According to r2SCAN+rVV10, C$_2$NTa$_4$ in #164 (partner: Cu(111), face: (0 0 1)) has a DFT (r2SCAN+rVV10) work of adhesion to the copper (111) surface of 4.52 J/m².